First-principles data

Crystal, Symmetry, System, Theory, Result
ordered Cd0.5Zn0.5S, P-4m2, Ni_Zn defect, HSE06 hybrid DFT, charge-state transition level (0/-1) referenced to the VBM 2.28 eV; charge-state transition level (0/-1) under the CBM 0.26 eV
BiAl2S4, P4/nnc, F_S defect, r²SCAN with HSE06 band edges, charge-state transition level (+1/0) referenced to the VBM 2.33 eV; charge-state transition level (+1/0) under the CBM 1.04 eV; charge-state transition level (0/-1) referenced to the VBM 2.37 eV; charge-state transition level (0/-1) under the CBM 1.00 eV